DFT results

- CsCu3Se2 (C2/m): r²SCAN+rVV10 unit cell volume 506.6 Å³, number of formula units Z 4
- HfSnC2 (Cm): PBE cell volume (24 atoms) 389.4 Å³
- ordered Rb₁.₅Na₀.₅Se (Ibam): r²SCAN+rVV10 conventional cell volume (24 atoms) 855.8 Å³
- Zn₂P₂Se₆ (C2/c): r²SCAN+U+rVV10 unit cell volume 4064 Å³, number of formula units Z 16, volume per atom 25.40 Å³
- Rb₂Co₂O₅ (R3̄m): r²SCAN+U unit cell volume (hexagonal axes) 462.8 Å³, number of atoms in the cell 27
- NaSbN₂ (R3̄m): r2SCAN unit cell volume (hexagonal axes, 12 atoms) 150.7 Å³
- NiTiSb₂O₈ (Cmmm): SevenNet-0 (machine-learned potential) volume of the conventional unit cell (24 atoms) 274.0 Å³
- Sc₂InN₃ (C2/c): r2SCAN cell volume (Z = 4) 283.3 Å³
- FrRuF6 (R-3m): MS0 unit-cell volume (hexagonal axes) 463.4 Å³, number of formula units Z 3, volume per atom 19.31 Å³
- MgMn6Sn3Ge3 (P-6m2): PET-OMat-S (machine-learned potential) cell volume V 209.6 Å³, number of formula units Z 1
- Ba₂Y₂O₅ (C2/m): r2SCAN cell volume V (18 atoms) 312.7 Å³
- γ-CuBr (F4̄3m): PBEsol unit-cell volume (Z = 4) 174.5 Å³, volume per atom 21.81 Å³
- HfV₂N₃ (I4/mmm): MACE-MPA-0 (machine-learned potential) cell volume 120.8 Å³, number of atoms in the cell 12
- Y4N3 (R-3m): r²SCAN+rVV10 unit cell volume (hexagonal axes, 21 atoms) 361.4 Å³
- TiNi3 (P21/m): r2SCAN unit cell volume 183.8 Å³, number of atoms in the cell 16
- Fe₂Ni₉Si (P4/mmm): r2SCAN volume of the unit cell (Z = 1) 128.6 Å³, volume per atom 10.71 Å³
- AlScO₃ (R32): PBEsol unit cell volume (hexagonal axes) 301.8 Å³, number of atoms in the cell 30
- YHo₂Cs₃Se₆ (C2/m): PBEsol (remark: not the ground state) volume of the unit cell 749.3 Å³, number of atoms in the cell 24
- cubic WO₃: r2SCAN volume of the conventional unit cell (4 atoms) 54.71 Å³, volume per atom 13.68 Å³
- HfMoO₄(TeO₃) (P3m1): r2SCAN unit cell volume (Z = 1) 148.5 Å³
- CoZn (I41/amd): r2SCAN cell volume (8 atoms) 97.12 Å³
- SrIrCoAs₂ (P3₂21): PBE unit cell volume (15 atoms) 293.0 Å³
- Mn₂AlSi (I4/mmm): r2SCAN unit cell volume (Z = 2) 103.0 Å³
- Sc3IrSi3 (Pnma): r2SCAN volume of the conventional unit cell (28 atoms) 476.6 Å³, volume per atom 17.02 Å³
- NdAlGe (I4₁md): vdW-DF2 conventional cell volume 289.0 Å³, number of atoms in the cell 12, volume per atom 24.08 Å³
- HfRuCoSi (F4̄3m): MACE-MPA-0 (machine-learned potential) unit cell volume 223.0 Å³, number of atoms in the cell 16
- Ag: PBE+D2 cell volume V 70.20 Å³, number of atoms in the cell 4
- Cu2Hg2SiSe5 (C2): r²SCAN+rVV10 unit cell volume (20 atoms) 469.4 Å³
- MoSi2-type Hf₂Cu (I4/mmm): MS2 cell volume 108.1 Å³, number of atoms in the cell 6, volume per atom 18.02 Å³
- Ta3VO10 (Amm2): PET-OMat-S (machine-learned potential) unit cell volume 472.9 Å³, number of atoms in the cell 28
- FrAgF₅ (C2/m): HSE06 unit cell volume (Z = 2) 273.3 Å³, volume per atom 19.52 Å³
- WSiC₂ (P6₃mc): PBE unit cell volume (8 atoms) 94.30 Å³